DFT results

Within r²SCAN+rVV10 shifted to the HSE06 gap, monoclinic AgCsS3Te (space group P2_1/c) is found to have a photon energy at which the direct absorption coefficient reaches 1 μm⁻¹ of 2.99 eV, a calculated excess of the optical onset over the energy gap of 0.20 eV, a photon energy at which the direct absorption coefficient reaches 10 μm⁻¹ of 3.28 eV, a direct absorption coefficient at 589 nm of 0.00 per μm and a limiting efficiency of a 0.5-micrometre-thick solar cell based on the direct absorption spectrum of 4.7 %.

Na5Ti2Si2O9(PO4) (space group P-1) was studied in r²SCAN shifted to the HSE06 gap, where its photon energy at which the direct absorption coefficient reaches 1 μm⁻¹ equals 4.67 eV, its calculated excess of the optical onset over the energy gap equals 0.28 eV, its photon energy at which the direct absorption coefficient reaches 10 μm⁻¹ equals 5.12 eV, its direct absorption coefficient at 589 nm equals 0.00 per μm and its limiting efficiency of a 0.5-micrometre-thick solar cell based on the direct absorption spectrum equals 0.0 %.

Within r²SCAN shifted to the HSE06 gap, rhombohedral F7GeRb3 (space group R-3m) is found to have a photon energy at which the direct absorption coefficient reaches 1 μm⁻¹ of 6.73 eV, a calculated excess of the optical onset over the energy gap of 0.17 eV, a photon energy at which the direct absorption coefficient reaches 10 μm⁻¹ of 9.60 eV, a direct absorption coefficient at 589 nm of 0.00 per μm and a limiting efficiency of a 0.5-micrometre-thick solar cell based on the direct absorption spectrum of 0.0 %.

Within r²SCAN shifted to the HSE06 gap, monoclinic AcO6SbSr2 (space group P2_1/c) is found to have a photon energy at which the direct absorption coefficient reaches 1 μm⁻¹ of 5.77 eV, a calculated excess of the optical onset over the energy gap of 0.78 eV, a photon energy at which the direct absorption coefficient reaches 10 μm⁻¹ of 6.13 eV, a direct absorption coefficient at 589 nm of 0.00 per μm and a limiting efficiency of a 0.5-micrometre-thick solar cell based on the direct absorption spectrum of 0.0 %.

Within r²SCAN shifted to the HSE06 gap, orthorhombic Ba3H2O5Y2 (space group Imm2) is found to have a photon energy at which the direct absorption coefficient reaches 1 μm⁻¹ of 5.14 eV, a calculated excess of the optical onset over the energy gap of 0.34 eV, a photon energy at which the direct absorption coefficient reaches 10 μm⁻¹ of 5.44 eV, a direct absorption coefficient at 589 nm of 0.00 per μm and a limiting efficiency of a 0.5-micrometre-thick solar cell based on the direct absorption spectrum of 0.0 %.

trigonal Br6KSrTb (space group P-31c) was studied in r²SCAN+rVV10 shifted to the HSE06 gap (remark: 4f levels left out), where its photon energy at which the direct absorption coefficient reaches 1 μm⁻¹ equals 5.78 eV, its calculated excess of the optical onset over the energy gap equals 0.12 eV, its photon energy at which the direct absorption coefficient reaches 10 μm⁻¹ equals 5.84 eV, its direct absorption coefficient at 589 nm equals 0.00 per μm and its limiting efficiency of a 0.5-micrometre-thick solar cell based on the direct absorption spectrum equals 0.0 %.

Within r²SCAN shifted to the HSE06 gap, rhombohedral S6ScY3 (space group R-3) is found to have a photon energy at which the direct absorption coefficient reaches 1 μm⁻¹ of 3.62 eV, a calculated excess of the optical onset over the energy gap of 0.12 eV, a photon energy at which the direct absorption coefficient reaches 10 μm⁻¹ of 3.80 eV, a direct absorption coefficient at 589 nm of 0.00 per μm and a limiting efficiency of a 0.5-micrometre-thick solar cell based on the direct absorption spectrum of 0.8 %.

Within r²SCAN+rVV10 shifted to the HSE06 gap, triclinic C16H10N4O2 (space group P-1) is found to have a photon energy at which the direct absorption coefficient reaches 1 μm⁻¹ of 3.99 eV, a calculated excess of the optical onset over the energy gap of 0.04 eV, a photon energy at which the direct absorption coefficient reaches 10 μm⁻¹ of 4.09 eV, a direct absorption coefficient at 589 nm of 0.00 per μm and a limiting efficiency of a 0.5-micrometre-thick solar cell based on the direct absorption spectrum of 0.0 %.